DFT results

At the vdW-DF-cx level, rhombohedral PtRh in R-3m, no. 166 shows an in-plane ρλ product of 3.550 10⁻¹⁶ Ω m² and a ρλ product along [001] of 3.418 10⁻¹⁶ Ω m².
According to DFT-r2SCAN, tetragonal TiPdIrAu in I-4m2, no. 119 has an in-plane ρλ product of 18.13 10⁻¹⁶ Ω m² and a ρλ product along [001] of 9.547 10⁻¹⁶ Ω m².
At the DFT-PBEsol level, rhombohedral Ca2CuAl3 in R-3m, no. 166 shows an in-plane ρλ product of 11.55 10⁻¹⁶ Ω m², a ρλ product along [001] of 13.12 10⁻¹⁶ Ω m², a Poisson's ratio (Voigt–Reuss–Hill average) of 0.207, a longitudinal wave velocity of the polycrystalline aggregate of 6.280 km/s, an isotropic aggregate V_S of 3.816 km/s and an elastic-constant Debye temperature T_D of 465.6 K.
According to DFT-r2SCAN, hexagonal Ni2SnSb in P-6m2, no. 187 (under biaxial strain of +2.4% in the (0001) plane) has an in-plane ρλ product of 8.103 10⁻¹⁶ Ω m², a ρλ product along [001] of 18.50 10⁻¹⁶ Ω m², an energy relative to the unstrained structure of 12.34 meV atom⁻¹ and a ⟨σ_∥⟩ (tension positive) of 4.976 GPa.
According to DFT-r2SCAN, trigonal LiAuTe2 in P3m1, no. 156 has an in-plane ρλ product of 12.29 10⁻¹⁶ Ω m² and a ρλ product along [001] of 193.6 10⁻¹⁶ Ω m².